First-principles data

cubic Ba2TlIn in Fm-3m by r2SCAN => unit cell volume 621.4 Å³, number of atoms in the cell 16
KIBr2 in R-3m by r2SCAN => cell volume V (hexagonal axes) 584.2 Å³, number of formula units Z 3
triclinic Zr3WMn8 in P1 by r2SCAN => volume of the unit cell (Z = 1) 189.4 Å³
PbHfF6 in R-3 by PBE => volume of the conventional unit cell (hexagonal axes, 24 atoms) 355.0 Å³
zinc-blende BeTe by CHGNet 0.3.0 (machine-learned potential) => volume of the unit cell 180.1 Å³, number of atoms in the cell 8
tetragonal In6P3As2Sb in P-4m2 by PET-OMAD-S (machine-learned potential) => unit cell volume 332.8 Å³, number of atoms in the cell 12, volume per atom 27.73 Å³
trigonal In8NAs4Sb3 in P3m1 by PBEsol => unit cell volume (Z = 1) 461.0 Å³, volume per atom 28.82 Å³
trigonal ordered In0.5Sc0.5N in P3m1 by PET-OMAD-S (machine-learned potential) => unit cell volume (4 atoms) 59.07 Å³
Hf3PbB in Pm-3m by r2SCAN => unit-cell volume 97.30 Å³, number of atoms in the cell 5, volume per atom 19.46 Å³
Pd5Pt5In2 in C2/m by r2SCAN => unit cell volume 377.3 Å³, number of atoms in the cell 24
orthorhombic BaCaCuF6 in Imma by r2SCAN => unit cell volume 528.1 Å³, number of formula units Z 4
tetragonal TaCuZn2 in P4mm by r2SCAN+D3(BJ) => cell volume 55.69 Å³, number of formula units Z 1
rhombohedral Mg13InTe7Se7 in R3 by HSEsol => volume of the conventional unit cell (hexagonal axes, Z = 6) 4966 Å³
Au by revPBE => volume of the unit cell (4 atoms) 74.49 Å³
trigonal CsTlSe in P3m1 by r2SCAN+rVV10 => unit cell volume (Z = 1) 117.7 Å³
pyrite-type PtAs2 by r2SCANh => unit cell volume 214.6 Å³, number of formula units Z 4, volume per atom 17.88 Å³